When BaLaHfIrS₆ in P2₁ is calculated with HSEsol, the unit cell volume is 427.8 Å³ and the number of formula units Z is 2. When MgAs₂ in I4₁22 is calculated with r2SCAN, the unit cell volume is 290.5 Å³ and the number of formula units Z is 4.